Simulation summary

According to DFT-PBEsol, ScBaF5 in P4/mmm has a unit cell volume of 88.85 Å³, a number of atoms in the cell of 7 and a volume per atom of 12.69 Å³.

According to PET-OMat-S (machine-learned potential), LaFeO3 in Imma has a unit cell volume (20 atoms) of 250.5 Å³.

At the DFT (LDA) level, Ni2PtCoMn2 in P4mm shows a cell volume V (6 atoms) of 67.97 Å³ and a volume per atom of 11.33 Å³.

At the DFT-PBEsol level, anatase-type tin dioxide in I41/amd shows a unit-cell volume of 165.4 Å³ and a number of atoms in the cell of 12.